[DFT-PBEsol] Mn3FeNi4 in P2/m, no. 10: cell volume = 92.42 Å³, number of formula units Z = 1
[SevenNet-l3i5 (machine-learned potential)] FeSi4As4 in P1, no. 1: cell volume V = 166.0 Å³, number of atoms in the cell = 9
[r²SCAN+U] Ba4UTi3O12 in I4/mmm, no. 139: cell volume (Z = 2) = 556.4 Å³, volume per atom = 13.91 Å³
[r²SCAN+U] CrVO4 in C2/m: volume of the conventional unit cell (24 atoms) = 274.1 Å³, volume per atom = 11.42 Å³
[DFT (r2SCAN)] Pu2RuAg in P4/mmm, no. 123: volume of the conventional unit cell = 89.04 Å³, number of formula units Z = 1, volume per atom = 22.26 Å³
[HSEsol] Ge2Te3 in R-3c, no. 167: volume of the conventional unit cell (hexagonal axes) = 984.6 Å³, number of atoms in the cell = 30, volume per atom = 32.82 Å³
[DFT (r2SCAN)] BaY2WTe6 in P21/m, no. 11: cell volume = 2201 Å³, number of atoms in the cell = 60
[DFT-PBEsol] K4AsF in R-3m, no. 166: volume of the unit cell (hexagonal axes, 18 atoms) = 537.0 Å³
[DFT (r2SCAN)] FeCuAl in P4/nmm, no. 129: unit cell volume = 73.74 Å³, number of atoms in the cell = 6, volume per atom = 12.29 Å³
[DFT-PBEsol] SbFeO3 in R3c, no. 161 (remark: not the ground state): unit cell volume (hexagonal axes, 30 atoms) = 375.7 Å³
[MACE-MPA-0 (machine-learned potential)] AuCl in I41/amd, no. 141: cell volume = 469.1 Å³, number of formula units Z = 8
[DFT-PBEsol] Rb2GeClBr5 in I4mm, no. 107: unit cell volume = 555.1 Å³, number of formula units Z = 2